formula, space group, case, method, result
monoclinic Ca5Si2N6, C2/m, "iron atom occupying a calcium lattice site, on the 4i (0.09, 0, 0.71) site", r2SCAN with HSE06 band edges, trap level E_t − E_v (-/2-) 3.64 eV
Mg2NiRuAs2, Ibam, -, r²SCAN, C_abs/V of a small sphere in water (400–700 nm) 14 μm²/μm³; C_abs/V of a small sphere in water (700–1350 nm) 9.7 μm²/μm³